Computed values

vdW-DF-cx predicts that Ta2Au [C2/m] has a density of states within about 0.2 eV of the Fermi energy of 0.821 states/eV per atom.

DFT (r2SCAN) predicts that AgAlGa2Y [I-4m2, tetragonal] has an imaginary part of the interband dielectric function at 0.5 eV of 17, an imaginary part of the interband dielectric function at 0.75 eV of 42, an imaginary part of the interband dielectric function at 1 eV of 34, an imaginary part of the interband dielectric function at 1.25 eV of 25, an imaginary part of the interband dielectric function at 1.5 eV of 25 and an imaginary part of the interband dielectric function at 2 eV of 21.

r2SCAN+rVV10 with HSE06 band edges gives antisite Cl on the O sublattice in AuClO3Se [P-1, triclinic] (crystallographic site 2i, (x, y, z) = (0.34, 0.65, 0.05)) (remark: further charges may be stable) a number of singly occupied orbitals in the +1 charge state of 0.00 and a number of singly occupied orbitals in the 0 charge state of 1.

r2SCAN+U predicts that MgO7P2V [P-1, triclinic] has a magnitude of e²qQ/h at the V site of 3.70 MHz and a highest nuclear quadrupole resonance frequency of vanadium of 0.787 MHz.